K$_{2}$AuSb (potassium gold antimonide) (Cmcm, no. 63) (carriers: electrons) was studied in PBEsol, with the gap widened to HSE06's, where its optical dielectric constant ε$_{∞}$ with the gap opened to match HSE06 equals 7.0 and its static dielectric constant ε$_{0}$ with a scissor correction to the HSE06 gap equals 12.8. the Rb-K-Zn-Pb compound RbKZnPb (P2$_{1}$/m, no. 11) (carriers: electrons) was studied in PBEsol, with the gap widened to HSE06's, where its optical dielectric constant ε$_{∞}$ with the gap opened to match HSE06 equals 11.2 and its static dielectric constant ε$_{0}$ with a scissor correction to the HSE06 gap equals 16.5. Within PBEsol, with the gap widened to HSE06's, 4H-PbI2 (P63mc) is found to have an optical dielectric constant ε$_{∞}$ with the gap opened to match HSE06 of 5.5 and a static dielectric constant ε$_{0}$ with a scissor correction to the HSE06 gap of 17.8. Within PBEsol, with the gap widened to HSE06's, Pb$_{2}$TeI$_{2}$ (R$\bar{3}$m, no. 166) (carriers: electrons) is found to have an optical dielectric constant ε$_{∞}$ with the gap opened to match HSE06 of 9.0 and a static dielectric constant ε$_{0}$ with a scissor correction to the HSE06 gap of 42.7. KNbS2 (P63/mmc) (carriers: electrons) was studied in PBEsol, with the gap widened to HSE06's, where its optical dielectric constant ε$_{∞}$ with the gap opened to match HSE06 equals 9.3 and its static dielectric constant ε$_{0}$ with a scissor correction to the HSE06 gap equals 11.0. Within PBEsol, with the gap widened to HSE06's, Nowotny–Juza LiZnP (carriers: holes) is found to have an optical dielectric constant ε$_{∞}$ with the gap opened to match HSE06 of 9.0 and a static dielectric constant ε$_{0}$ with a scissor correction to the HSE06 gap of 14.6.